{"formula": "TiWC", "sg": "P21/c", "xc": "DFT (r2SCAN)", "resistivity times mean free path along worst axis [×10⁻¹⁶ Ω m²]": 25.8}
{"formula": "hexagonal Gd3Ag3GeSi2", "sg": "P-62m", "xc": "DFT (r2SCAN)", "resistivity times mean free path along worst axis [×10⁻¹⁶ Ω m²]": 214}
{"formula": "orthorhombic HfTaC", "sg": "Pnma", "xc": "DFT (r2SCAN)", "resistivity times mean free path along worst axis [×10⁻¹⁶ Ω m²]": 25.9}
{"formula": "orthorhombic SrLaPdAu", "sg": "Amm2", "xc": "DFT (r2SCAN)", "resistivity times mean free path along worst axis [×10⁻¹⁶ Ω m²]": 22.6}
{"formula": "orthorhombic CaNi6Zn6", "sg": "Immm", "xc": "DFT (r2SCAN)", "resistivity times mean free path along worst axis [×10⁻¹⁶ Ω m²]": 20.6}
{"formula": "monoclinic Pd4AgSn", "sg": "C2/m", "xc": "DFT (r2SCAN)", "resistivity times mean free path along worst axis [×10⁻¹⁶ Ω m²]": 12.3}
{"formula": "hexagonal Ca3Pd2Ga3Ge", "sg": "P-62m", "xc": "DFT (r2SCAN)", "resistivity times mean free path along worst axis [×10⁻¹⁶ Ω m²]": 22.8}
{"formula": "orthorhombic Mg2Pt2Sn", "sg": "Immm", "xc": "DFT (r2SCAN)", "resistivity times mean free path along worst axis [×10⁻¹⁶ Ω m²]": 19.8}
{"formula": "Mg4In4Sn", "sg": "I4/mmm", "xc": "DFT (r2SCAN)", "resistivity times mean free path along worst axis [×10⁻¹⁶ Ω m²]": 11.4}
{"formula": "tetragonal Sc2Pt4AlSi3", "sg": "P-4m2", "xc": "DFT (r2SCAN)", "resistivity times mean free path along worst axis [×10⁻¹⁶ Ω m²]": 15.9}
{"formula": "rhombohedral ZnIn2Bi", "sg": "R3m", "xc": "r2SCAN+rVV10", "resistivity times mean free path along worst axis [×10⁻¹⁶ Ω m²]": 15.5}
{"formula": "TmPdAl", "sg": "Pnma", "xc": "DFT (r2SCAN)", "resistivity times mean free path along worst axis [×10⁻¹⁶ Ω m²]": 26.3}
{"formula": "tetragonal Ca3Rh2Cu", "sg": "P4/mmm", "xc": "DFT (r2SCAN)", "resistivity times mean free path along worst axis [×10⁻¹⁶ Ω m²]": 22.2}
{"formula": "tetragonal LaNi2SnAs", "sg": "P4/nmm", "xc": "DFT (r2SCAN)", "resistivity times mean free path along worst axis [×10⁻¹⁶ Ω m²]": 34.0}
{"formula": "Mg4Ga3", "sg": "P63/m", "xc": "DFT (r2SCAN)", "resistivity times mean free path along worst axis [×10⁻¹⁶ Ω m²]": 13.9}
{"formula": "orthorhombic Ru6ZnAl5", "sg": "Immm", "xc": "DFT (r2SCAN)", "resistivity times mean free path along worst axis [×10⁻¹⁶ Ω m²]": 8.24}